Compound, Symmetry, Case, Theory, Ratio of POP to total scattering rate for holes in the pristine crystal at T = 600 K [%], Intrinsic hole–polar-phonon scattering rate at 600 K [per ps], Seebeck coefficient calculated with AMSET at 600 K and a hole concentration of 10¹⁹ cm⁻³ [uV/K]
Cu₂TiTe₃, #44, "temperature: 600, bands: hse06, carriers: holes, doping: 19", "AMSET without the carriers' screening of phonons (r2SCAN's bands fitted to HSE06's, with spin-orbit coupling)", 60, 15.3, 352